| formula | space group | functional | reflectivity at 450 nm [%] | reflectivity at 550 nm [%] | reflectivity at 633 nm [%] | reflectivity at 650 nm [%] |
|---|---|---|---|---|---|---|
| Au2InAl3 | P-4m2 | r²SCAN | 51 | 28 | 49 | 56 |
| Sr3Pd2Bi4 | C2/m | r2SCAN+rVV10 | 51 | 48 | 49 | 49 |
| Y4Bi2SbAs | P2/m, no. 10 | r2SCAN+rVV10 | 38 | 37 | 38 | 39 |
| HfTaW | Imma, no. 74 | r²SCAN | 62 | 57 | 54 | 53 |
| Sc2AgAu2Zn3 | P-4m2 | r²SCAN | 37 | 47 | 64 | 67 |
| Pt4Cu3Al2 | P-3m1, no. 164 | r²SCAN | 51 | 57 | 64 | 65 |
| TiTaCr | Imma, no. 74 | r²SCAN | 55 | 60 | 63 | 64 |
| TaAuZn | P4/nmm, no. 129 | r²SCAN | 56 | 64 | 62 | 61 |
| ScAuAl2 | Cmcm, no. 63 | r²SCAN | 52 | 57 | 56 | 56 |
| Y4Ni4Bi3Sb5 | P-4m2, no. 115 | r²SCAN | 52 | 49 | 48 | 50 |
| Ti6SnBi | Pm-3, no. 200 | r²SCAN | 47 | 53 | 56 | 57 |
| LaNiSi | P2_1/c, no. 14 | r²SCAN | 47 | 52 | 49 | 49 |
| Y3Pd2 | P4/mbm, no. 127 | r²SCAN | 45 | 54 | 57 | 57 |
| La2PdPt2 | Immm, no. 71 | r²SCAN | 43 | 45 | 44 | 45 |
| La6GeAs3S2 | C2/m, no. 12 | r2SCAN+rVV10 | 31 | 29 | 28 | 27 |
| Ti4In2CN | P-3m1 | r²SCAN | 48 | 53 | 53 | 54 |